Compound  Space group  Case  Method  Surface electron affinity [eV]
Bi2Sb4S4Te5  Cm  2D form, 2 ML  r2SCAN+D3(BJ)  4.6
ordered CdTe0.75S0.25  Pmm2  (010)-oriented surface, terminated by CdTe over CdTe and CdS, from the bulk band edges  DFT-HSE06  4.3
MgHN  Ama2  (110)-oriented surface, 7.0 Å thick layer  mBEEF  2.4
YScO3  R-3  (01-12) surface, ending in O over O and Y, from the bulk band edges  DFT-HSE06  -0.1
Ba3MnSb2O9  C2/c  (110)-oriented surface, terminated by a half layer of Ba2Mn2 over O, from the bulk band edges  r2SCAN+U  1.0
LaCu7O12  Im-3  (110)-oriented surface, terminated by 2 O over O, from the bulk band edges  DFT-HSE06  5.5
RhSbO4  I4_1md  (101)-oriented surface, terminated by Sb over O, from the bulk band edges  DFT-HSE06  3.0
BiSBr (bismuth thiobromide)  P2_1/m  2D form, 2 ML  HSE06+D3  4.7
melilite-type Y2Be2GeO7  -  (201)-oriented surface, terminated by 2 O over O, from the bulk band edges  DFT-r2SCAN  1.4
high-temperature barium metagermanate  -  (001)-oriented surface, terminated by O over Ba, from the bulk band edges  DFT-HSE06  1.1
K2Mg2Si2O7  P-31m  (10-10)-oriented surface, terminated by KMg over 2 O, from the bulk band edges  DFT-HSE06  -1.8
beta-BaCu2S2  -  (103)-oriented surface, terminated by Cu over S, from the bulk band edges  DFT-HSE06  3.0